DFT results

Compound & Space group & Theory & Result \\
\hline
La2TiPd3Sb4 & P-4m2 & r2SCAN+SOC & anisotropy constant K -0.28 MJ/m³; E$_{MAE}$ -0.40 meV per magnetic atom; net spin magnetization 0.09 T \\
orthorhombic CrPd$_{14}$As & Amm2, orthorhombic & r2SCAN+SOC & anisotropy constant K 0.13 MJ/m³; net spin magnetization 0.12 T \\
ScMnRu2C & P4/mmm & r2SCAN+SOC & anisotropy constant K -1.77 MJ/m³; E$_{MAE}$ -0.73 meV per magnetic atom \\
monoclinic Fe$_4$Ni$_5$Pt$_2$ & C2/m, monoclinic & r2SCAN+SOC & anisotropy constant K 0.68 MJ/m³; E$_{MAE}$ 0.063 meV per magnetic atom; magnetic anisotropy field H$_K$ 1.2 T; κ (magnetic hardness) 0.65; upper limit of the energy product 408 kJ/m³; net spin magnetization 1.43 T \\